Calculated properties

| Formula | Case | Theory | Remark | Formation energy relative to ½ F2(g) [eV] |
|---|---|---|---|---|
| rock-salt sodium fluoride | neutral F-site vacancy, q = 0, unpaired electrons: 1 | RPA+ on r2SCAN's orbitals | not checked against measurements | 7.00 |